Calculated properties

At the DFT-r2SCAN level, the Te 3d XPS peak of Zr3Te [I-4] (reference: NiTe2, in space group 164) shows a XPS binding energy referenced to EF of 573.73 eV, a core-electron binding energy shift (ΔCEBE) of 1.11 eV, a core-level shift excluding final-state screening of 0.50 eV and a final-state screening contribution to the chemical shift of 0.61 eV.
At the DFT-r2SCAN level, the Ni 2p XPS peak of orthorhombic Ni2Ge (reference: NiAl, in space group 221) shows a XPS binding energy referenced to EF of 852.61 eV, a core-electron binding energy shift (ΔCEBE) of -0.19 eV, a core-level shift excluding final-state screening of -0.07 eV and a final-state screening contribution to the chemical shift of -0.12 eV.
At the DFT-HSE06 level, the La 3d5/2 core level of LaBi [Fm-3m] shows a XPS binding energy referenced to EF of 826.76 eV.
At the DFT-r2SCAN level, the N 1s XPS peak of Ti3TaN4 [Pm-3m] (reference: TiN, in space group 225) shows a XPS binding energy referenced to EF of 397.57 eV, a core-electron binding energy shift (ΔCEBE) of 0.40 eV, a core-level shift excluding final-state screening of 0.39 eV and a final-state screening contribution to the chemical shift of 0.00 eV.
According to DFT-r2SCAN, the Na 1s XPS peak of Na6LiCd [C2/m] (reference: sodium, in space group 229) has a XPS binding energy referenced to EF of 1071.52 eV, a core-electron binding energy shift (ΔCEBE) of -0.28 eV, a core-level shift excluding final-state screening of -0.23 eV and a final-state screening contribution to the chemical shift of -0.05 eV.
According to DFT-r2SCAN, the Mo 3d XPS peak of B19 MoPt (reference: molybdenum, in space group 229) has a XPS binding energy referenced to EF of 227.86 eV, a core-electron binding energy shift (ΔCEBE) of -0.04 eV, a core-level shift excluding final-state screening of 0.17 eV and a final-state screening contribution to the chemical shift of -0.20 eV.
According to DFT-r2SCAN, the S 2p XPS peak of PdAsS [P213] (reference: 2H-TaS2, in space group 194) has a XPS binding energy referenced to EF of 161.80 eV, a core-electron binding energy shift (ΔCEBE) of 0.99 eV, a core-level shift excluding final-state screening of 1.37 eV and a final-state screening contribution to the chemical shift of -0.38 eV.
At the DFT-r2SCAN level, the In 3d XPS peak of AgMnIn4S8 [R3m] (reference: indium, in space group 139) shows a XPS binding energy referenced to EF of 444.27 eV, a core-electron binding energy shift (ΔCEBE) of 0.37 eV, a core-level shift excluding final-state screening of -0.28 eV and a final-state screening contribution to the chemical shift of 0.66 eV.
At the DFT-r2SCAN level, the Pd 3d core level of Fe3PdN [Pm-3m] (reference: palladium, in space group 225) shows a XPS binding energy referenced to EF of 336.32 eV, a core-electron binding energy shift (ΔCEBE) of 1.24 eV, a core-level shift excluding final-state screening of 0.74 eV and a final-state screening contribution to the chemical shift of 0.50 eV.
At the DFT-HSE06 level, the Mg 2p3/2 core level of hcp Mg [P63/mmc] shows a XPS binding energy referenced to EF of 49.65 eV.
According to DFT-HSE06, the Pd 3d5/2 XPS peak of LaPdIn2 [Cmcm] has a XPS binding energy referenced to EF of 334.24 eV.
At the DFT-r2SCAN level, the Se 3d core level of orthorhombic Cu2GeSe3 [Imm2] (reference: 2H-NbSe2, in space group 194) shows a XPS binding energy referenced to EF of 54.47 eV, a core-electron binding energy shift (ΔCEBE) of 1.37 eV, a core-level shift excluding final-state screening of 1.17 eV and a final-state screening contribution to the chemical shift of 0.21 eV.
At the DFT-r2SCAN level, the Pd 3d XPS peak of Pd5B2 [C2/c] (reference: palladium, in space group 225) shows a XPS binding energy referenced to EF of 336.31 eV, a core-electron binding energy shift (ΔCEBE) of 1.23 eV, a core-level shift excluding final-state screening of 0.66 eV and a final-state screening contribution to the chemical shift of 0.57 eV.
At the DFT-r2SCAN level, the Hg 4f XPS peak of Cu2HgSnS4 [I-42m] (reference: mercury, in space group 166) shows a XPS binding energy referenced to EF of 100.03 eV, a core-electron binding energy shift (ΔCEBE) of 0.13 eV, a core-level shift excluding final-state screening of -0.17 eV and a final-state screening contribution to the chemical shift of 0.31 eV.
According to DFT-HSE06, the Mo 3d5/2 XPS peak of Chevrel-phase Mo3S4 has a XPS binding energy referenced to EF of 226.63 eV.
According to DFT-r2SCAN, the V 2p core level of V3Rh [Pm-3n] (reference: vanadium, in space group 229) has a XPS binding energy referenced to EF of 512.67 eV, a core-electron binding energy shift (ΔCEBE) of 0.57 eV, a core-level shift excluding final-state screening of 0.52 eV and a final-state screening contribution to the chemical shift of 0.04 eV.
According to DFT-r2SCAN, the Sn 3d core level of SnGe [F-43m] (reference: white tin, in space group 141) has a XPS binding energy referenced to EF of 485.31 eV, a core-electron binding energy shift (ΔCEBE) of 0.41 eV, a core-level shift excluding final-state screening of 0.14 eV and a final-state screening contribution to the chemical shift of 0.27 eV.
At the DFT-r2SCAN level, the Cr 2p XPS peak of AlB2-type CrB2 (reference: chromium, in space group 229) shows a XPS binding energy referenced to EF of 574.57 eV, a core-electron binding energy shift (ΔCEBE) of 0.31 eV, a core-level shift excluding final-state screening of -0.26 eV and a final-state screening contribution to the chemical shift of 0.56 eV.